Simulation summary

compound  symmetry  system  experiment  theory  bulk resistivity at room temperature [μΩ-cm]
Ru2Pt  I4/mmm  -  -  DFT-r2SCAN  8
W₃TiC₄ (tungsten titanium carbide)  Amm2  -  -  DFT-PBEsol  48
Zr-V-W compound Zr₂V₂W₃  R-3m  -  -  DFT-r2SCAN  42
beta-Nb₂C  -  -  Nb2C (hcp, P63/mmc): resistivity 65 μΩ cm (298 K)  DFT-r2SCAN  37
ErNi₄As₂ (erbium nickel arsenide)  P4₂/mnm  -  -  DFT-PBEsol  32
La-Au-Zn-In compound LaAu₄ZnIn  I-4m2  lattice fixed to that of SrAu₄ZnIn  -  DFT-PBEsol  25
In3P2As  P-3m1  -1% uniaxial strain along [0001]  -  DFT-r2SCAN  43
NbPt₂Ge₃ (niobium platinum germanide)  Pm  -  -  DFT-PBEsol  56
Y-Cu-Au compound Y₂CuAu  Fm-3m  -  -  DFT-PBEsol  28
TiTa5Ir2  P-4m2  -  -  PBEsol with spin–orbit coupling  26
HfV₃Al₂C₂ (hafnium vanadium aluminum carbide)  P3m1  -  -  DFT-PBEsol  28
YPd₅As (yttrium palladium arsenide)  P4/mmm  -  -  DFT-r2SCAN  21
Mn₃B₂ (manganese boride)  P4/mbm  -  -  DFT-PBEsol  44
K-Au compound KAu₅  P6/mmm  -  -  DFT-r2SCAN  11
Ir-Ni-Ag-Al compound Ir₂NiAgAl₄  Cmmm  -  -  DFT-PBEsol  16
Ba-Au-Al compound BaAuAl₂  Cmcm  -  -  DFT-r2SCAN  26